Computed values

[r2SCAN+U] Cr1 F4 In2 (I4/mmm, No. 139): permittivity at 633 nm (ε1) = 2.9, permittivity at 633 nm (ε2) = 0.86
[DFT-r2SCAN] In3 Mg2 Sn4 (C2/m, No. 12): permittivity at 633 nm (ε1) = -19, permittivity at 633 nm (ε2) = 32
[DFT-r2SCAN] Cu6 Ni1 Pt1 (P4/mmm, No. 123): permittivity at 633 nm (ε1) = -9.9, permittivity at 633 nm (ε2) = 18
[DFT-r2SCAN] As2 Ca2 Pd5 (P4/mmm, No. 123): permittivity at 633 nm (ε1) = -3.6, permittivity at 633 nm (ε2) = 16
[DFT-r2SCAN] Ag1 Au4 Pt1 (Cmmm, No. 65): permittivity at 633 nm (ε1) = -8.8, permittivity at 633 nm (ε2) = 15
[DFT-r2SCAN] Au1 In1 Rh2 Sc4 (R-3m, No. 166): permittivity at 633 nm (ε1) = -0.24, permittivity at 633 nm (ε2) = 6.5
[DFT-r2SCAN] Eu3 S4 (I-43d, No. 220): permittivity at 633 nm (ε1) = 3.6, permittivity at 633 nm (ε2) = 1.0
[DFT-r2SCAN] Mg2Rh2Ga (P4/mbm): permittivity at 633 nm (ε1) = 1.7, permittivity at 633 nm (ε2) = 14
[DFT-r2SCAN] Ge6 Ir4 Mg1 (I-42m, No. 121): permittivity at 633 nm (ε1) = 11, permittivity at 633 nm (ε2) = 11
[DFT-r2SCAN] Cu1 Ga1 Mg2 (P21/m, No. 11): permittivity at 633 nm (ε1) = -12, permittivity at 633 nm (ε2) = 26
[DFT-r2SCAN] Ti1 V4 W3 (P4/mmm, No. 123): permittivity at 633 nm (ε1) = 1.1, permittivity at 633 nm (ε2) = 23
[DFT-r2SCAN] Rh5 Si1 Zr2 (Pbam, No. 55): permittivity at 633 nm (ε1) = 15, permittivity at 633 nm (ε2) = 28